Ba₆I₃P₂Rh in #12
functional: r2SCAN+rVV10 shifted to the HSE06 gap
computed excess of the optical onset over the energy gap: 0.10 eV
direct optical absorption onset E_onset at 10 μm⁻¹: 2.28 eV
direct optical absorption coefficient α at λ = 589 nm: 4.0 per μm
ideal solar cell efficiency η (thickness L = 0.5 μm, direct absorption): 21.1 %

Ti7Tc3O20 in I41md
functional: r2SCAN+U
computed energy gap: 0.93 eV

Ag₅Al₅BaLa in #47
functional: r2SCAN meta-GGA
spectral width of the indefinite-permittivity range: 0.00 eV
mean imaginary part of the interband dielectric function from 800 to 2500 nm: 21

zinc-blende aluminum nitride, Al-site Zn (Zn_Al), 1 in 27
functional: HSE06 hybrid DFT
computed maximum bandgap in the neighbourhood of the Fermi energy: 3.725 eV
computed occupied-unoccupied gap: 0.000 eV
net μ_spin per cell: 1 μ_B
largest atomic spin magnetic moment: 0.136 μ_B
experiment: undoped AlN (zinc blende, F-43m): band gap 5.34 eV (indirect)

lithium triniobate in #8, Li-site Na (Na_Li), 1 in 4
functional: SevenNet-0+D3(BJ) (machine-learned potential)
substitutional energy: 0.42 eV

Zn-kapellasite (Cl₂Cu₃H₆O₆Zn)
functional: r2SCAN+U+rVV10
VBM offset between the two spin channels: 0.32 eV
CBM offset between the two spin channels: 1.70 eV

BaCaAg in Cmcm
functional: optPBE-vdW
computed energy gap: 0.00 eV

As₃Ga₄N in #215, free carriers (electrons)
functional: HSE06+SOC
peak relaxation-time-normalized power factor at 300 K: 1.5 ×10¹⁰ W/(m K² s)
peak relaxation-time-normalized power factor at 600 K: 5.3 ×10¹⁰ W/(m K² s)
peak relaxation-time-normalized power factor at 900 K: 11 ×10¹⁰ W/(m K² s)

In₂La₅Sb in #140
functional: r2SCAN meta-GGA
free-carrier plasma frequency: 1.78 eV
r.m.s. Fermi speed: 2.06 ×10⁵ m/s
bulk resistivity × electron mean free path: 34.8 ×10⁻¹⁶ Ω m²
lowest free-carrier plasma energy: 1.53 eV
maximum Drude plasma frequency: 2.20 eV
figure of merit ρλ along the optimal transport axis: 24.6 ×10⁻¹⁶ Ω m²

CdI2-type silicon disulfide in #164, at 3 GPa
functional: r2SCAN+D3(BJ)
lowest optical-branch frequency at the BZ center (negative for an imaginary mode): 253.5 1/cm
orientation-averaged phonon thermal conductivity at 300 K: 32.04 W m-1 K-1
phonon thermal conductivity perpendicular to the c-axis at 300 K: 44.04 W m-1 K-1
lattice thermal conductivity κL along c at 300 K: 8.029 W m-1 K-1
directionally averaged lattice thermal conductivity at 300 K without isotope scattering: 32.69 W m-1 K-1

Br₂O₄Sr in #68
functional: rVV10
remark: without LO-TO splitting
highest phonon wavenumber at q = 0 (without LO–TO splitting): 685 1/cm

CrN₃Sm₂ in #71
functional: r2SCAN meta-GGA
calculated density: 7.88 g/cc
energy above the lowest-energy combination of other phases: 83 meV per atom
DOS at EF: 0.20 per eV per atom

melt-quenched amorphous In₀.₆Sn₀.₄O₁.₇
functional: r2SCAN+rVV10
remark: a learned potential made the glass
mass density (ρ): 6.801 g/cc
modulus of elasticity in tension: 121.216 GPa
mean coordination of the cations: 5.800
average bond distance: 2.127 Å
formation energy relative to the pure elements: -1.781 eV atom⁻¹

CoCuScSn in #216, neutral Co-on-Cu antisite defect (Co_Cu), 32-atom cell
functional: r2SCAN meta-GGA
spin polarization ratio near the Fermi energy: -47.60 %
net μ_spin per cell: 12.28 μ_B
largest atomic spin magnetic moment: 1.593 μ_B

CeN₂Na₂ in #164
functional: r2SCAN+rVV10 shifted to the HSE06 gap
direct optical absorption onset E_onset at 1 μm⁻¹: 2.87 eV
computed excess of the optical onset over the energy gap: 0.06 eV
direct optical absorption onset E_onset at 10 μm⁻¹: 2.98 eV
direct optical absorption coefficient α at λ = 589 nm: 0.00 per μm
ideal solar cell efficiency η (thickness L = 0.5 μm, direct absorption): 6.0 %

TiSn3SSe7 in Pm, -0.8% biaxial strain in the (001) plane
functional: DFT-LDA
density of states within about 0.4 eV of the Fermi energy: 0.327 states/eV per atom

V6PtAl5 in Immm
functional: r2SCAN meta-GGA
DOS at EF: 0.35 per eV per atom

CsCm2F8 in C2/m
functional: HSE06 hybrid DFT
computed spin-resolved band gap (one channel): 7.72 eV

stannite-type Cu₂GeTe₄Zn, Cu-site Ta (Ta_Cu), 1 in 8
functional: DFT (PBEsol)
substitutional energy: 2.09 eV

aluminum vanadate in #216
functional: DFT-LDA
G_VRH: 20.29 GPa
aggregate Young's modulus Y (VRH): 57.05 GPa
c11: 117.6 GPa
c12: 92.33 GPa
c44: 27.90 GPa

Al₃NbO₁₄Si₂Sr₃ in #150, positive charge carriers (holes)
functional: HSE06+SOC
900 K Seebeck coefficient when doped to 1e+18 carriers per cubic centimeter: 814 μV/K
900 K Seebeck coefficient when doped to 1e+19 carriers per cubic centimeter: 615 μV/K
900 K Seebeck coefficient when doped to 1e+20 carriers per cubic centimeter: 417 μV/K
900 K Seebeck coefficient when doped to 1e+21 carriers per cubic centimeter: 217 μV/K

AgP₂S₆V in #13
functional: r2SCAN+rVV10
mh* along b: 2.1 m0
hole effective mass mh* at 35° from the (100) normal: 2.3 m0
hole mass 35° off the c-axis: 4.2 m0

γ-gallium selenide, +1.6% uniaxial strain along [11-20]
functional: BEEF-vdW
remark: doubtful: the differences between the cells may be largely numerical noise or rounding
lowest optical-branch frequency at the BZ center (negative for an imaginary mode): 47.13 1/cm

IrLaZn₂ in #63
functional: r2SCAN meta-GGA
absorption cross section per unit volume of a small sphere in water from 400 to 700 nm: 15 μm²/μm³
absorption cross section per unit volume of a small sphere in water from 700 to 1350 nm: 5.4 μm²/μm³